Calculated properties

r²SCAN with HSE06 band edges gives Sn substituting for Bi in γ-bismuth triborate (#14) a PL band width W(300 K) for electron capture by the 0 state of 0.73 eV.